[DFT-r2SCAN] VMn6Ga3 (space group P21/m): magnetic moment = 1.13 μB/atom
[DFT-HSE06] CrTiHfN3(11-20) slab (space group P3m1), 4.6 Å thick film (remark: not the ground state; doubtful: the cells may be in different spin or electronic states, so their differences needn't come from the stated change): magnetic moment = 0.69 μB/atom
[DFT-HSE06] Sr3CoPtO6 (space group R-3c): magnetic moment = 0.27 μB/atom
[DFT-r2SCAN] ThCr2Si2-type SmCo2P2 (remark: 4f moments left out; the magnetic order is undecided): magnetic moment = 0.34 μB/atom
[HSEsol] Ag7MgBeAl7Te16 (space group P2): magnetic moment = 0.00 μB/atom
[DFT-PBEsol] NbFeAs (space group P-62m) (remark: not the ground state): magnetic moment = 0.16 μB/atom
[DFT-r2SCAN] ScCoNi (space group Imma): magnetic moment = 0.36 μB/atom
[DFT-r2SCAN] TiPtGa (space group P63/mmc): magnetic moment = 0.00 μB/atom
[r²SCAN+U] K3Ba2PuO6 (space group C2/m): magnetic moment = 0.25 μB/atom
[r²SCAN+rVV10] Ba2N2At (space group C2/c): magnetic moment = 0.00 μB/atom
[DFT-r2SCAN] NaYMgWO6 (space group P21): magnetic moment = 0.00 μB/atom
[DFT-r2SCAN] LaRhPdP2 (space group P4/nmm): magnetic moment = 0.00 μB/atom
[DFT-PBEsol] FeCoC (space group P2/m), up-down-up-down spin configuration: magnetic moment = 0.00 μB/atom
[r²SCAN+rVV10] BiZn6IO8F8 (space group P2/m): magnetic moment = 0.00 μB/atom
[DFT-r2SCAN] ZrTi2Co2 (space group Cmc21): magnetic moment = 0.00 μB/atom
[DFT-r2SCAN] Ba3SrIr2O9 (space group C2/c): magnetic moment = 0.00 μB/atom